Computed values

perturbation theory (r2SCAN) gives triclinic ScYTe<sub>2</sub>SeS (P1) (temperature: 600, bands: hse06, carriers: holes, doping: 19) an electronic permittivity, as AMSET was given it of 29.9.